DFT results

## TaFe4Al3 [P4/mmm]
DFT (r2SCAN) results
calculated Eg (with SOC): 0.00 eV

## Sr7PbS8 [P4/mmm]
hybrid DFT (HSE06) results
calculated Eg (with SOC): 2.47 eV

## ScWB3 [Cmcm]
DFT (r2SCAN) results
calculated Eg (with SOC): 0.00 eV

## Ag0.25Cu0.75AlTe2 [I-42d], randomly substituted solid solution
hybrid DFT (HSE06) results
calculated Eg (with SOC): 2.03 eV
calculated bowing parameter b of the energy gap: 0.24 eV

## YMgPt2Zn2 [P-3m1]
DFT (r2SCAN) results
calculated Eg (with SOC): 0.00 eV

## SrNiAuP [P4/nmm]
DFT (r2SCAN) results
calculated Eg (with SOC): 0.00 eV

## Tl4U3PuSe8 [R-3m]
r2SCAN+rVV10 results
calculated Eg (with SOC): 0.00 eV

## MgIr2Zn6 [R-3m]
DFT (r2SCAN) results
calculated Eg (with SOC): 0.00 eV

## La3Cu2Sn4 [C2/m]
DFT (r2SCAN) results
calculated Eg (with SOC): 0.00 eV

## BaSrBiF2 [I4mm]
r2SCAN+rVV10 results
calculated Eg (with SOC): 0.00 eV

## Zn24Be7SnTe32 [P-43m]
HSEsol results
calculated Eg (with SOC): 1.58 eV
volumetric mass density: 5.62 g/cc
energy relative to the most stable decomposition products: 35 meV per atom

## LaY2Sb3 [Immm]
hybrid DFT (HSE06) results
calculated Eg (with SOC): 0.00 eV

## ErAuPb [F-43m]
DFT (r2SCAN) results
remark: 4f levels left out
calculated Eg (with SOC): 0.00 eV

## Sr2Cu2SbAs [P-6m2]
DFT (r2SCAN) results
calculated Eg (with SOC): 0.00 eV

## La8IrSe4S3 [R-3m]
r2SCAN+rVV10 results
calculated Eg (with SOC): 0.00 eV

## Cu2Ag2AuZn2 [C2/m]
DFT (r2SCAN) results
calculated Eg (with SOC): 0.00 eV